Calculated properties

At the r²SCAN+rVV10 level, La7ReBr12 (R-3) shows a total spin moment M$_{spin}$ with spin–orbit coupling (SOC) of 2.23 μB per formula unit. According to r²SCAN + SOC, electron transport in Ag$_3$CrO$_4$Cl (P4/nmm, #129) (remark: The undoped crystal's own electrons and holes change the coefficient by 10 μV/K or more up to 10¹⁸ per cm³ at 900 K, and the second set's often at heavier doping and lower temperature too. Those values hang on the gap, and on giving electrons and holes the same relaxation time. r2SCAN usually makes a gap too narrow. HSE06 gives these bands a gap of 2.25 eV) has a Seebeck coefficient (1e+18 cm⁻³ doping, 900 K) of -664 uV/K, a Seebeck coefficient (1e+19 cm⁻³ doping, 900 K) of -573 uV/K, a Seebeck coefficient (1e+20 cm⁻³ doping, 900 K) of -377 uV/K and a Seebeck coefficient (1e+21 cm⁻³ doping, 900 K) of -188 uV/K. At the r²SCAN+rVV10 shifted to the HSE06 gap level, Ba2AuAs (R3m) shows an ordinary-ray index of refraction at a wavelength of 589 nm of 3.18 and a n$_c$(589 nm) of 4.80. At the r²SCAN+rVV10 level, the AlPO$_4$(0001) (P3$_1$21)/Sr$_3$V$_2$O$_8$(0001) (R-3m) interface shows a minimum distance across the interface d$_{min}$ of 1.77 Å. According to r²SCAN with HSE06 band edges, Se at the Br position (Se$_{\mathrm{Br}}$) in K$_2$(OH)Br (P2$_1$/m, #11) has a zero-phonon energy for electron capture at a centre of charge 0 of 2.72 eV, a reorganisation energy λ for electron capture by a centre of charge 0 of 0.83 eV, a mean phonon energy of the q → q − 1 electron-capture transition with q = 0 of 37 meV, a lower-bound estimate of the Huang–Rhys parameter S for electron trapping in charge state 0 of 22.1, a configuration-coordinate crossing-point barrier for electron capture by the 0 charge state of 1.09 eV and an emission peak energy for radiative electron capture in charge state 0 of 1.90 eV. At the AM05 level, Se at the Ag position (Se$_{\mathrm{Ag}}$) (5-fold site) in Ag$_6$SiSO$_8$ (I4$_1$/amd, #141) (1 out of 12) (remark: doubtful: it includes the strain energy of another functional's geometry) shows an energy of substitution of 0.42 eV. At the r2SCAN level, Rb$_2$Cu(CO$_3$)$_2$ (C2/m, #12) shows a distance to the convex hull of 9 meV atom⁻¹, a cohesive energy (E$_{coh}$) of 5.01 eV atom⁻¹ and a D$_{calc}$ of 3.49 g/cm³. According to r²SCAN+rVV10, Ba$_2$In$_3$PaTe$_6$ (C2/m, #12) has a mean atoms-in-molecules (AIM) charge on Ba of 1.40 e, a mean atoms-in-molecules (AIM) charge on In of 0.53 e, a mean atoms-in-molecules (AIM) charge on Pa of 1.86 e and a mean atoms-in-molecules (AIM) charge on Te of -1.04 e.